Fe₁₃Mn₃ [Amm2] / r2SCAN / ρ × λ (worst axis): 15.2 ×10⁻¹⁶ Ω m² / current spin polarisation P: 54 %
RhSrZn₂ [R3̄m] / r2SCAN / N(E_F): 0.42 per eV per atom
Ti(101̄1)/1L ZrS₃ contact / r2SCAN+rVV10 with HSE06 band edges (remark: the sheet didn't stay whole; this method failed a lab check: a barrier's change between two contacts, against spectra) / electron barrier height: 0.00836 eV / hole barrier height: 2.02 eV
IrNiRh₆ [P4/mmm] / r2SCAN / EFG V_zz (Ni): -1.59 ×10²¹ V/m² / nickel electric field gradient (EFG) asymmetry parameter: 0.00 / modulus of the nickel nuclear quadrupole coupling e²Qq/h: 6.24 MHz / highest nuclear quadrupole resonance frequency of nickel: 3.12 MHz
Ag₄Mg₅Ni [P4/mmm] / r2SCAN / mean atoms-in-molecules (AIM) basin volume for Mg: 6.1 Å³ / mean atoms-in-molecules (AIM) basin volume for Ni: 25.2 Å³ / mean atoms-in-molecules (AIM) basin volume for Ag: 29.0 Å³
Co₆Mn₅Si [Immm] / r2SCAN / 3d-projected electron count per Mn site in the occupied bands: 5.8 / centre of gravity of the occupied Mn 3d states with respect to the Fermi energy: -2.21 eV / 3d-projected electron count per Co site in the occupied bands: 7.9 / centre of gravity of the occupied Co 3d states with respect to the Fermi energy: -1.94 eV / 3p-projected electron count per Si site in the occupied bands: 3.2 / centre of gravity of the occupied Si 3p states with respect to the Fermi energy: -4.46 eV
tetragonal ZnGeAs₂(110) with a tetragonal CdSnP₂(110) overlayer / HSE06 (remark: not checked against measurements) / valence band offset of CdSnP₂ with respect to ZnGeAs₂: -0.39 eV / conduction band offset of CdSnP₂ with respect to ZnGeAs₂: -0.23 eV
CrTa₅ [P4/mmm] / HSE12+SOC / D(E) averaged from about 0.2 eV below to about 0.2 eV above E_F: 0.851 states/eV per atom
FeLu₃O₆ [Cmc2₁] / LC-ωPBE / largest single-site spin moment (m_max): 4.059 μB / median energy of optical excitations: 17.22 eV
Cu₄IrZn [Cmmm] / r2SCAN / heat of formation: -0.04 eV/atom
SrAl2C2 [P63/mmc] / r2SCAN / minimum site-exchange energy of two unlike atoms: 5.69 eV
C₁₅H₁₃KN₂OS₂ [P1̄] / r2SCAN+rVV10 / 2p-projected electron count per N site in the occupied bands: 3.4 / DOS-weighted average of E − E_VBM over occupied N 2p states: -3.99 eV / 1s-projected electron count per H site in the occupied bands: 0.7 / DOS-weighted average of E − E_VBM over occupied H 1s states: -6.25 eV / 3p-projected electron count per S site in the occupied bands: 4.4 / DOS-weighted average of E − E_VBM over occupied S 3p states: -1.62 eV
Ba₃Cu₂Sb₄Zn₂ [P3̄m1] / r2SCAN+rVV10 / λ at the reflectance dip: 460 nm / dip reflectivity R_dip: 39 %
InRu₆Y₁₂ [Im3̄] / r2SCAN / heat of formation: -0.30 eV/atom
TaNb4V [P-3m1] / r2SCAN / magnetization M: 0.26 μ_B/atom
CsNbBr3Cl3 [R3m] / r2SCAN+rVV10 / EFG V_zz (Cl): 7.67 ×10²¹ V/m² / chlorine electric field gradient (EFG) asymmetry parameter: 0.35 / modulus of the chlorine nuclear quadrupole coupling e²Qq/h: 15.2 MHz / highest nuclear quadrupole resonance frequency of chlorine: 7.73 MHz